Computed values

| Formula | Space group | Case | Functional | Cubic anharmonicity of the forces at classical thermal amplitudes as a percentage of the harmonic term | 4ph percentage of the scattering rate of heat-carrying modes | off-diagonal contribution to lattice thermal conductivity in percent |
|---|---|---|---|---|---|---|
| MgCoF6 | R-3 | temp. 600 K | r2SCAN+U | 24 | 20 | 13 |
| SrMnRhO6 | P312 | temp. 600 K | r2SCAN | 22 | 11 | 11 |
| LaMoO4 | C2/c | temp. 600 K | r2SCAN+U | 21 | 15 | 31 |
| Ca5In2P6 | Pbam | at 300 K | r2SCAN | 19 | 6 | 9 |
| Li2EuSiO4 | P3_121 | temp. 300 K | r2SCAN | 17 | 4 | 12 |
| K2SrZn2O4 | C2/m | temp. 300 K | r2SCAN | 23 | 13 | 12 |
| AlB12C2 | Cm | at 600 K | r2SCAN | 17 | 5 | 5 |
| ZnGa2S4 | P-42m | temp. 300 K | r2SCAN | 17 | 7 | 0.00 |
| Ba2GeTe2Se2 | P2_1/m | temp. 600 K | r2SCAN+rVV10 | 29 | 17 | 27 |
| CaLa2Se4 | I-42d | at 600 K | r2SCAN+rVV10 | 23 | 15 | 32 |
| SrWON2 | Pca2_1 | temp. 600 K | r2SCAN | 19 | 12 | 22 |
| Li3AmSb2 | P-3m1 | temp. 300 K | r2SCAN | 24 | 18 | 2 |